calcium fluoride (Fm-3m, no. 225), Na atom occupying a Ca lattice site complexed with a missing F atom by PBE0 → binding energy (positive if they attract) (Na_Ca(0) + v_F(+1) → Na_Ca–v_F(+1)) 0.22 eV, binding energy (positive if they attract) (Na_Ca(-1) + v_F(+1) → Na_Ca–v_F(0)) 0.70 eV, binding energy (positive if they attract) (Na_Ca(-1) + v_F(0) → Na_Ca–v_F(-1)) 0.04 eV, binding energy (positive if they attract) (Na_Ca(-1) + v_F(-1) → Na_Ca–v_F(-2)) -0.67 eV
orthorhombic triiron boride by DFT-r2SCAN → resistivity times mean free path along worst axis 21.7 ×10⁻¹⁶ Ω m², spin polarisation of current 32 %